DFT results

* tetragonal Pu2SOH2 (space group P-4m2, tetragonal): HSE06 net spin moment 1.7 μB/atom
* triclinic C8H16CuN6O7 (space group P-1, triclinic): r2SCAN+rVV10 net spin moment 0.0 μB/atom